Computed values

Pb2S3Sn (100) in Imm2, 8.3 Å thick layer by SCAN -> surface ionization energy 4.75 eV
O2Te (001) in C2, outermost layer a half-occupied layer of O, subsurface O and Te, from the bulk band edges by DFT-HSE06 -> surface ionization energy 6.30 eV
ScTe3Y (10-2) in P2_1/m, outermost layer Te, subsurface Te and Sc, from the bulk band edges by r2SCAN+rVV10 -> surface ionization energy 5.44 eV
La11O24Y5 (001) in C2, outermost layer LaO2, subsurface LaYO2, LaO2, LaO2, Y2O2, LaO2, LaO2 and La2O, from the bulk band edges by DFT-HSE06 -> surface ionization energy 4.87 eV
AlAs2In (11-20) in R3m by r2SCAN+rVV10 -> surface ionization energy 5.32 eV
AsBa2GaSn (100) in P2_1/m, 15.0 Å thick layer by DFT-HSE06 -> surface ionization energy 3.05 eV
ilmenite O3SnZn (0001) by r2SCAN+rVV10 -> surface ionization energy 7.07 eV
B3O6Y (010) in Ibam, outermost layer B, subsurface O, from the bulk band edges by DFT-r2SCAN -> surface ionization energy 7.67 eV